We ran HSE on BaSr₂CaSe₄ (space group P2/m, #10) and found that its electronic permittivity is 4.77, its refractive index is 2.18, its birefringence is 0.006, its reflectance below the gap is 0.138 and its electronic polarisability is 32.7 Å³ per formula unit.